First-principles data

Compound & Space group & Functional & Mean electron effective mass [m_e] \\
\hline
rhombohedral Li$_{2}$CaSnBr$_{6}$ & R3 & r2SCAN+rVV10 & 1.20 \\
NbI4 & Cmc21 & r2SCAN+rVV10 & 1.80 \\
tetragonal LiNa$_{2}$BN$_{2}$ & I4/mmm & r²SCAN & 0.49 \\
orthorhombic Rb$_{5}$H$_{4}$Cl & Immm & GGA-PBEsol & 0.57 \\